When a (011) slab of calcium gallium sulfide (CaGa2S4) (space group Fddd, orthorhombic) (outermost layer S, subsurface 3 S, from the bulk band edges) is calculated with hybrid DFT (HSE06), the valence band maximum below the vacuum level is 7.65 eV.